First-principles data

Task: estimate the r²SCAN+D4 result for GeBi2Po2Te2 [R-3m].
Answer: unit cell volume (hexagonal axes) 704.5 Å³ and number of formula units Z 3